DFT results

Compound; Symmetry; Method; Magnetic polarization J [T]; Fermi-level spin polarization [%]
Zr2CuGe; P21/m; r2SCAN; 0.057; -6